{"compound": "GaNb3O9", "space_group": "Pmc21", "method": "r2SCAN", "conventional cell volume (Z = 2) [Å³]": 314.1}
{"compound": "Sr₅N₂Se₂", "space_group": "C2/m", "method": "HSE06", "volume of the conventional unit cell [Å³]": 476.6, "number of formula units Z": 2}
{"compound": "Mg3HgBe4F16", "space_group": "P-4", "method": "r2SCAN", "unit-cell volume [Å³]": 230.2, "number of atoms in the cell": 24, "volume per atom [Å³]": 9.590}
{"compound": "YMn₂Pb₂", "space_group": "I4/mmm", "method": "PBEsol", "remark": "not the ground state", "unit cell volume [Å³]": 211.0, "number of atoms in the cell": 10}
{"compound": "AgAuCuVTe₄", "space_group": "P222", "method": "PBEsol", "unit cell volume [Å³]": 223.5, "number of formula units Z": 1}
{"compound": "CaMoO₃", "space_group": "Cmcm", "method": "PBEsol", "unit cell volume (Z = 4) [Å³]": 221.3}
{"compound": "Sr₂Ag₆In", "space_group": "Cmcm", "method": "r2SCAN", "cell volume (36 atoms) [Å³]": 813.2}
{"compound": "CsBH₄", "space_group": "F4̄3m", "method": "SCAN0", "unit-cell volume [Å³]": 383.8, "number of atoms in the cell": 24}
{"compound": "Al6BSb7", "space_group": "R3m", "method": "r2SCAN", "cell volume (hexagonal axes, Z = 3) [Å³]": 1177, "volume per atom [Å³]": 28.02}
{"compound": "BaSbPO₂", "space_group": "P4/mmm", "method": "r2SCAN", "cell volume (5 atoms) [Å³]": 91.43}
{"compound": "Cd2HfSnO6", "space_group": "C2/m", "method": "LDA", "cell volume V (Z = 2) [Å³]": 240.4}
{"compound": "1T-ZrTe₂", "method": "LDA", "volume of the conventional unit cell (Z = 1) [Å³]": 82.06}